First-principles data

r2SCAN+rVV10 run on Y2GeTe4 (space group C2/m) finished: calculated Eg^dir = 1.18 eV, calculated Eg (with SOC) = 0.86 eV
DFT-HSE06 run on brookite titanium(IV) oxide (space group Pbca), O 1s finished: EB referred to the valence-band maximum (VBM) = 526.35 eV
DFT-r2SCAN run on kappa-gallium sesquioxide (space group Pna2_1) finished: mean force-constant self-term for Ga = 309 N/m, mean force-constant self-term for O = 254 N/m
DFT-r2SCAN run on V2Te2O9 (space group Fdd2) finished: ΔE(VB1–VB2) = 0.02 eV
DFT-r2SCAN run on Ag2Au3 (space group I4/mmm) finished: main component Vzz of the EFG tensor at Ag = -2.32 ×10²¹ V/m², asymmetry parameter of the electric field gradient at Ag = 0.00
DFT-r2SCAN run on Ti2Pd3Au4 (space group C2/m) finished: single-crystal elastic constant C44 = 79.8 GPa, single-crystal elastic constant C55 = 49.9 GPa, single-crystal elastic constant C66 = 90.9 GPa, single-crystal elastic constant C15 = 17.8 GPa, single-crystal elastic constant C25 = -5.5 GPa, single-crystal elastic constant C35 = -8.1 GPa
DFT-r2SCAN run on TiCo4Al3 (space group I4/mmm) finished: logarithmic volume derivative of the magnetic moment = 2.55, modulus of hydrostatic compression = 175 GPa
DFT-HSE06 run on NiP2TeO8 (space group P-1) finished: calculated electronic band gap = 4.82 eV
r2SCAN+rVV10 run on Ba2ZnAs2(110)/Rb2Te(110) interface finished: interfacial work of separation = 0.463 J m⁻², shortest film–substrate distance = 3.33 Å, interface dipole = -0.253 eV
r2SCAN+rVV10 run on NpCl4 (space group I41/amd), (101) surface, ending in Cl over Cl and 2 Cl, from the bulk band edges finished: valence band maximum below the vacuum level = 7.61 eV
r2SCAN+rVV10 run on CuC4ONH7Cl (space group C2/m) finished: main component Vzz of the EFG tensor at Cl = -8.93 ×10²¹ V/m², asymmetry parameter of the electric field gradient at Cl = 0.17, absolute value of the nuclear quadrupole coupling constant of chlorine = 17.6 MHz, highest pure quadrupole resonance frequency of chlorine = 8.87 MHz
r2SCAN+rVV10 run on NbPd3(001)/TiC(100) interface finished: interfacial work of separation = 3.34 J m⁻², shortest film–substrate distance = 2.05 Å, V_CPD = 0.152 eV
r2SCAN+D3(BJ) run on Cd5Zn3Se6Te2 (space group R3m) finished: average volume per atom = 27.5 Å³/atom
r2SCAN+rVV10 run on C34H38N4O2 (space group P-1) finished: ΔE(VB1–VB2) = 0.28 eV
DFT-r2SCAN run on CsGdW2O8 (space group P-3m1) finished: net magnetic moment μ = 0.58 μB per atom
PBE0 run on Ag3SbF12 (space group P-1) finished: calculated largest spacing between adjacent energy levels near the Fermi level = 2.177 eV, calculated highest occupied to lowest unoccupied eigenvalue gap = 0.457 eV